Computed values

Crystal & Symmetry & Functional & States at the Fermi level per eV per atom of its element (V 3d) & States at the Fermi level per eV per atom of its element (Rh 4d) & States at the Fermi level per eV per atom of its element (Pt 5d) \\
\hline
PtRh$_{2}$V & P4/mmm & DFT-r2SCAN & 1.21 & 0.72 & 0.47 \\